According to r2SCAN+rVV10, La<sub>8</sub>CN<sub>3</sub> (C2/m) has a shear modulus of 13.0 GPa, a Young's modulus of 35.6 GPa, a Poisson ratio of 0.36, a density of 6.12 g/cm³, a hydrostatic bulk modulus of 42.3 GPa and a universal anisotropy index of 12.